First-principles data

Compound, Functional, Remark, Schottky barrier Φn [eV], Schottky barrier Φp [eV]
"Fm-3m Pd(111) on C2/c GdNbO4(110), fit 2", r2SCAN+rVV10 with HSE06 band edges, this method failed a lab check: a barrier's change between two metals on one substrate; 4f levels left out, 2.68, 2.51
film of Fe(100) [Im-3m] on AgGaS2(101) [I-42d], r2SCAN+rVV10 with HSE06 band edges, this method failed a lab check: a barrier's change between two metals on one substrate, 1.24, 1.03
film of Co2Si(001) [Pnma] on KDyS2(10-14) [R-3m], r2SCAN+rVV10 with HSE06 band edges, this method failed a lab check: a barrier's change between two metals on one substrate; 4f levels left out, 1.02, 2.14
I4/mmm TiAl3(112) on Pnma BaH2(100), r2SCAN+rVV10 with HSE06 band edges, this method failed a lab check: a barrier's change between two metals on one substrate, 1.36, 2.53
Fm-3m PaAs(100) on C2/m AlNbO4(001), r2SCAN+rVV10 with HSE06 band edges, this method failed a lab check: a barrier's change between two metals on one substrate, 0.366, 4.75
In(001)–monolayer MoSe2 interface, r2SCAN+rVV10 with HSE06 band edges, "this method failed a lab check: a barrier's change between two contacts, against spectra", 0.54, 1.265
film of Ti3SiC2(0001) [P6_3/mmc] on CaMg2N2(0001) [P-3m1], r2SCAN+rVV10 with HSE06 band edges, this method failed a lab check: a barrier's change between two metals on one substrate, 0.75, 2.56
monolayer WSe2 on Bi(01-12), r2SCAN+rVV10 with HSE06 band edges, "this method failed a lab check: a barrier's change between two contacts, against spectra", 0.694, 1.055